crystal & space group & system & method & result \\
\hline
V3(O2)F13 & Pnma & - & r2SCAN+U+rVV10 & atomic volume 13.4 Å³/atom \\
protactinium vanadium iodide PaVI$_{6}$ & P-31m, trigonal & - & r2SCAN+U+rVV10 & normalized first moment of the occupied I 5p projected density of states about the VBM -2.92 eV \\
Ca4Ag3Au & P4/mmm & - & r2SCAN & shortest Ca–Au bond length 3.13 Å; shortest Ca–Ag bond length 3.17 Å \\
Mg3TiRh4 & R-3m & (11-20) surface, 8.7 Å film & PBEsol & calculated band gap 0.00 eV \\
lead tin sulfide Pb$_{2}$SnS$_{3}$ & Pmmn, orthorhombic & +0.5% (001) biaxial strain & rMS-RPBEl & atomic volume 27.4 Å³/atom \\
α-Al(100) on cubic TaC(100) & - & - & r2SCAN+rVV10 & separation work 1.65 J/m²; shortest distance across the interface 2.30 Å; ΔΦ (Al relative to TaC) 0.700 eV \\
C$_{10}$H$_{8}$Cl$_{2}$HgN$_{2}$S$_{2}$ & C2/c, monoclinic & - & r2SCAN+rVV10 & E$_{hull}$ 288 meV per atom; cohesive energy 4.67 eV per atom; calculated density 2.40 g/cm3; ΔE$_{f}$ with SOC -0.070 eV per atom \\
Cs$_{2}$PSe$_{5}$ & P-1, triclinic & electron transport & r2SCAN + spin-orbit coupling & (PF/τ)_max (300 K) 6.9 ×10¹⁰ W/(m K² s); (PF/τ)_max (600 K) 10 ×10¹⁰ W/(m K² s); (PF/τ)_max (900 K) 10 ×10¹⁰ W/(m K² s) \\
HfSeH$_{2}$ & R-3m, rhombohedral & isolated sheet, 2L & rVV10 & conduction band minimum below the vacuum level 4.81 eV \\
HgZnTe2 & Pna21 & (100) surface, 7.7 Å film & r2SCAN & calculated band gap 1.45 eV \\
cubic lanthanum oxide & Ia-3, cubic & O 1s core-level photoemission & HSE06 & core-level-to-VBM binding energy difference 525.78 eV \\
Cs$_{3}$As (cesium arsenide) & P6$_{3}$cm, hexagonal & - & HSE06 & calculated smallest direct gap 0.51 eV \\
CsPuSbO$_{6}$ & Imma, orthorhombic & - & r2SCAN & ΔE to next VB (same spin) 0.61 eV \\
intermetallic Ho$_{7}$Co$_{6}$Sn$_{23}$ & P-3m1, trigonal & - & r2SCAN & 5d orbital population per Ho atom (occupied states) 2.3; occupied Ho 5d band centre relative to E$_{F}$ -2.77 eV; 3d orbital population per Co atom (occupied states) 8.1; occupied Co 3d band centre relative to E$_{F}$ -1.73 eV; 5s orbital population per Sn atom (occupied states) 1.4; occupied Sn 5s band centre relative to E$_{F}$ -7.42 eV \\
LiCo$_{4}$Mn$_{5}$Al$_{5}$P$_{5}$N$_{20}$ & I-4, tetragonal & - & r2SCAN & calculated density 4.36 g/cm3; E$_{hull}$ (compound itself excluded from the hull) 0 meV per atom; cohesive energy 5.00 eV per atom; total density of states (TDOS) at E$_{F}$ 0.16 per eV per atom \\
strontium cadmium yttrium telluride SrCd$_{2}$YTe$_{4}$ & P2/m, monoclinic & - & BEEF-vdW & atomic volume 33.8 Å³/atom \\